{"compound": "Ti20S21", "space_group": "Pmm2", "method": "r2SCAN+D3", "cell volume V (Z = 1) [Å³]": 605.6}
{"compound": "cubic Ho₂Ge₂O₇", "space_group": "Fd3̄m", "method": "DFT-r2SCAN", "volume of the conventional unit cell (Z = 8) [Å³]": 963.6}
{"compound": "La2HfTe4Se", "space_group": "Pnma", "method": "r2SCAN+rVV10", "cell volume V (Z = 4) [Å³]": 932.2, "volume per atom [Å³]": 29.13}
{"compound": "tetragonal CsRbOsO₄", "space_group": "I4̄", "method": "MACE-MPA-0 (machine-learned potential)", "cell volume (14 atoms) [Å³]": 388.6}
{"compound": "orthorhombic Cr₃Ni", "space_group": "Cmmm", "method": "DFT-r2SCAN", "unit cell volume (8 atoms) [Å³]": 88.60, "volume per atom [Å³]": 11.08}
{"compound": "hexagonal TmMn₆GaSn₅", "space_group": "P6̄m2", "method": "DFT-r2SCAN", "volume of the conventional unit cell [Å³]": 241.4, "number of formula units Z": 1}
{"compound": "rhombohedral KMg₄As₃", "space_group": "R3̄m", "method": "DFT-PBE", "conventional cell volume (hexagonal axes, 24 atoms) [Å³]": 617.3, "volume per atom [Å³]": 25.72}
{"compound": "AgIn3", "space_group": "P-6m2", "method": "DFT-PBE", "cell volume [Å³]": 98.28, "number of atoms in the cell": 4}
{"compound": "alpha-PbO2-type SnO₂", "space_group": "Pbcn", "method": "DFT-PBEsol", "unit cell volume (12 atoms) [Å³]": 143.6, "volume per atom [Å³]": 11.97}
{"compound": "rhombohedral MgO", "space_group": "R3m", "method": "DFT-PBEsol", "unit cell volume (hexagonal axes, Z = 12) [Å³]": 286.8}
{"compound": "monoclinic SnGeO₄", "space_group": "P2₁/c", "method": "SevenNet-0+D3(BJ) (machine-learned potential)", "unit cell volume (12 atoms) [Å³]": 130.8}
{"compound": "cubic NiCu₂Al", "space_group": "F4̄3m", "method": "SevenNet-0 (machine-learned potential)", "unit cell volume (16 atoms) [Å³]": 191.8}
{"compound": "B-Ta₂O₅", "method": "DFT-r2SCAN", "volume of the unit cell [Å³]": 336.8, "number of formula units Z": 4, "volume per atom [Å³]": 12.03}
{"compound": "K2MgCrF6", "space_group": "P4/mmm", "method": "PBE+U", "volume of the conventional unit cell [Å³]": 144.1, "number of formula units Z": 1}
{"compound": "monoclinic Rb₂AgCl₇", "space_group": "C2/m", "method": "r2SCAN+D3(BJ)-ATM", "cell volume V (20 atoms) [Å³]": 589.9, "volume per atom [Å³]": 29.49}
{"compound": "hexagonal Li₂NbVS₄", "space_group": "P6̄m2", "method": "DFT (LDA)", "cell volume V [Å³]": 114.6, "number of atoms in the cell": 8}
{"compound": "cubic Rh₂ZnGe", "space_group": "Fm3̄m", "method": "DFT-r2SCAN", "volume of the unit cell (Z = 4) [Å³]": 215.5}
{"compound": "PtCu2", "space_group": "P-3m1", "method": "DFT-PBEsol", "unit-cell volume (Z = 1) [Å³]": 38.62}
{"compound": "Sr2RuGa", "space_group": "R3m", "method": "r2SCAN+rVV10", "unit cell volume (hexagonal axes) [Å³]": 386.6, "number of atoms in the cell": 12}
{"compound": "trigonal MgCdZnTe₃", "space_group": "P3m1", "method": "PET-OMat-S (machine-learned potential)", "unit cell volume [Å³]": 200.7, "number of formula units Z": 1}
{"compound": "tetragonal Ti₂Nb₂Ru", "space_group": "I4/mmm", "method": "DFT-r2SCAN", "unit-cell volume [Å³]": 162.4, "number of formula units Z": 2}
{"compound": "tetragonal BaYSe₂F", "space_group": "P4/mmm", "method": "PET-MAD-S 1.6+D3(BJ) (machine-learned potential)", "unit cell volume (Z = 1) [Å³]": 135.0, "volume per atom [Å³]": 27.00}
{"compound": "Au3In2Bi", "space_group": "C2/m", "method": "PET-OMat-S (machine-learned potential)", "volume of the unit cell (Z = 2) [Å³]": 280.2}
{"compound": "As3SbSeTe5", "space_group": "Cm", "method": "PET-OMat-S (machine-learned potential)", "volume of the conventional unit cell (20 atoms) [Å³]": 634.3}
{"compound": "monoclinic Cs₂BiSb", "space_group": "P2₁", "method": "r2SCAN+rVV10", "unit-cell volume (Z = 4) [Å³]": 764.3, "volume per atom [Å³]": 47.77}
{"compound": "rocksalt SnTe", "method": "DFT-r2SCAN", "cell volume V [Å³]": 258.8, "number of atoms in the cell": 8}
{"compound": "tetragonal PbLiOF", "space_group": "P4/nmm", "method": "DFT-PBE", "conventional cell volume [Å³]": 107.2, "number of formula units Z": 2, "volume per atom [Å³]": 13.40}
{"compound": "tetragonal AgCu₂BiSe₄", "space_group": "I4̄2m", "method": "DFT-PBEsol", "volume of the conventional unit cell [Å³]": 387.6, "number of atoms in the cell": 16, "volume per atom [Å³]": 24.23}
{"compound": "monoclinic In₃PAsSb", "space_group": "Cm", "method": "DFT-r2SCAN", "unit cell volume [Å³]": 355.0, "number of formula units Z": 2}
{"compound": "tetragonal Li₄Au₃Sb", "space_group": "I4/mmm", "method": "BEEF-vdW", "volume of the conventional unit cell [Å³]": 270.8, "number of formula units Z": 2}
{"compound": "tetragonal MnFe₃Rh₄", "space_group": "P4/mmm", "method": "DFT-r2SCAN", "conventional cell volume (Z = 1) [Å³]": 109.0, "volume per atom [Å³]": 13.62}
{"compound": "monoclinic KBa₅BiZn₃Ge₅O₁₉(O₂)", "space_group": "P2₁", "method": "DFT-r2SCAN", "volume of the unit cell [Å³]": 1197, "number of atoms in the cell": 72}